Ga2RaSb2O7 (space group R32) by r2SCAN -> cell volume (hexagonal axes, Z = 3) 672.1 Å³
V3Ta3N4 (space group P4mm) by r2SCAN -> cell volume 108.9 Å³, number of formula units Z 1
Ga3Nb2Hf3 (space group P6_3/mcm) by r2SCAN -> cell volume (Z = 2) 293.3 Å³
CdGeTeO6 (space group P312) by SevenNet-l3i5 (machine-learned potential) -> cell volume (Z = 1) 113.1 Å³
Au4Rb3Fr (space group R-3m) by r2SCAN -> cell volume (hexagonal axes, Z = 3) 867.1 Å³
CaNaP (space group F-43m) by r2SCANh -> cell volume (Z = 4) 308.8 Å³, volume per atom 25.73 Å³
NbTiP2 (space group R3m) by PBEsol -> cell volume (hexagonal axes) 184.7 Å³, number of atoms in the cell 12
Rb7NaGe8 (space group Pa-3) by r2SCAN -> cell volume 2303 Å³, number of formula units Z 4
SnIn2Rh2 (space group P-3m1) by r2SCAN -> cell volume (5 atoms) 95.58 Å³
Sr2Se3 (space group I4_1md) by PBEsol -> cell volume (Z = 4) 540.5 Å³, volume per atom 27.02 Å³
Ga16Rh7Hf6 (space group Fm-3m) by r2SCAN -> cell volume (Z = 4) 1837 Å³
Nb3Pd (space group Pm-3n) by LDA -> cell volume 131.6 Å³, number of formula units Z 2, volume per atom 16.44 Å³
Na2AgAuS2 (space group C2/c) by r2SCAN -> cell volume (Z = 4) 549.1 Å³
Al6Ni3Co2 (space group P4/mmm) by r2SCAN -> cell volume (11 atoms) 138.1 Å³
FeTe6O13 (space group P-1) by r2SCAN+U -> cell volume (Z = 2) 582.0 Å³, volume per atom 14.55 Å³
GaInSe2 (space group Cm) by PET-OMat-S+D3(BJ) (machine-learned potential) -> cell volume 433.2 Å³, number of formula units Z 4, volume per atom 27.08 Å³